Calculated properties

crystal & space group & system & theory & result \\
\hline
NbMo$_{8}$ & #139 & - & DFT-PBEsol & density of states within about 0.2 eV of the Fermi level 0.565 states/eV per atom; shear modulus (Hill average) 121.5 GPa; Young's modulus (Hill average) 316.9 GPa; elastic constant C11 481.1 GPa; elastic constant C12 163.7 GPa; elastic constant C13 163.5 GPa \\
In$_{2}$Ga$_{6}$Sn & #164 & - & DFT-r2SCAN & absorption of a small sphere in water (400 to 700 nm) 4.1 μm²/μm³; absorption of a small sphere in water (700 to 1350 nm) 1.2 μm²/μm³ \\
MnNiRhSn & #216 & - & DFT-r2SCAN & wavelength (dip in reflectance) 410 nm; reflectance (dip in reflectance) 33 % \\
BaV13O18 & R-3 & - & DFT-HSE06 & calculated band gap 1.67 eV \\
Ga$_{2}$STe$_{2}$ & #44 & under an applied pressure of 4 GPa & DFT-PBEsol & lowest optical phonon at the zone centre (negative if imaginary) 58.48 cm⁻¹ \\
NbPd$_{2}$P$_{2}$ & #164 & - & PET-OMat-S (machine-learned potential) & elastic constant C44 64.50 GPa; Poisson's ratio (Hill average) 0.349; longitudinal speed of sound in a polycrystal 5.472 km/s; transverse speed of sound in a polycrystal 2.637 km/s; elastic Debye temperature 350.4 K \\
Zr$_{4}$GaC$_{2}$ & #63 & - & DFT-r2SCAN & electron phonon coupling lambda 0.37; three lowest branches share of lambda 16 %; superconducting temperature 0.24 K; superconducting temperature anisotropic 0.26 K; superconducting temperature by McMillan's formula 0.28 K; superconducting temperature by Allen and Dynes formula 0.29 K \\
CaY$_{2}$Au$_{3}$In$_{3}$ & #38 & - & DFT-r2SCAN & shear modulus 39.6 GPa; Young's modulus 102 GPa; Poisson ratio 0.29; density 9.25 g/cm³; hydrostatic bulk modulus 81.6 GPa; universal anisotropy index 0.99 \\
TaVC2 & R-3m & - & DFT-r2SCAN & quadrupole coupling size (V) 0.915 MHz; highest NQR line (V) 0.186 MHz; field gradient Vzz (C) 0.12 ×10²¹ V/m²; field gradient's asymmetry (C) 0.21 \\
Pd2AuIn3 & P-3m1 & - & BEEF-vdW & volume 19.6 Å³ per atom \\
YMnAl & #74 & - & DFT-r2SCAN & net magnetic moment 0.00 μB per atom \\
SrCa$_{2}$Pd$_{2}$ & #127 & - & DFT-r2SCAN & permittivity at 633 nm (ε1) -6.3; permittivity at 633 nm (ε2) 10 \\
SrPtAl2 & R-3m & neutral B interstitial, 32-atom cell, from the pure elements & DFT-r2SCAN & formation energy 0.61 eV \\
Mg$_{2}$Au & #123 & - & DFT-r2SCAN & resistivity at 300 K 7.8 μΩ cm \\
Rb2PbAs2 & Ibam & - & PET-OMat-S (machine-learned potential) & volume 40.0 Å³ per atom \\
K$_{2}$Hg$_{2}$IrO$_{6}$ & #12 & - & DFT-r2SCAN & energy above hull 36 meV/atom; cohesive energy 3.37 eV/atom; density 6.07 g/cm³; formation energy with spin-orbit coupling -0.941 eV/atom \\